DFT results

Task: estimate the r²SCAN+rVV10 result for MgSiS4 [C2/m].
Answer: net moment 0.00 μB per formula unit

Q: What does r²SCAN give for monoclinic P2 S6 Zn2 [C2/m]?
A: The magnetic moment is 0.00 μB per formula unit.

Q: What does r²SCAN give for trigonal In2 Mg9 O12 [P3̄m1]?
A: The magnetic moment is 0.00 μB/formula unit.

Q: What does HSE06 give for rhombohedral Dy1 Li1 Se2 [R3̄m] (remark: other calculations of this phase find no net moment)?
A: The total magnetic moment per formula unit is 5.0 μB.

Q: What does PBE+U give for orthorhombic Mn2 O5 Sc1 [Cmcm] (remark: other calculations of this phase find no net moment)?
A: The total spin moment per formula unit is 7.00 μB.

Task: estimate the SCAN result for hexagonal Ga1 V3 [P6₃/mmc] (remark: another spin order may be lower).
Answer: total spin moment per formula unit 1.94 μB

Task: estimate the r²SCAN+rVV10 result for orthorhombic As2 Ba2 Zn1 [Ibam].
Answer: total magnetic moment per formula unit 0.00 μB

Q: What does r²SCANh give for trigonal Ca1 O1 S1 Zn1 [P3m1]?
A: The net moment is 0.00 μB/formula unit.

Q: What does r²SCAN+D3(BJ) give for Re3S3SeTe2 [Cm] (remark: another spin order may be lower)?
A: The total magnetic moment is 1.00 μB/formula unit.

Q: What does r²SCAN give for orthorhombic Br2 F1 Rb1 [Pmc2₁]?
A: The magnetic moment per formula unit is 0.00 μB.

Q: What does r²SCAN give for monoclinic Cu2 O4 Ru1 Zn1 [C2/c] (remark: the magnetic order is undecided)?
A: The net moment is 0.00 μB/formula unit.

Task: estimate the r²SCAN result for hexagonal B1 Ga1 Ni3 Tb1 [P6/mmm] (remark: 4f moments left out).
Answer: total spin moment per formula unit 0.00 μB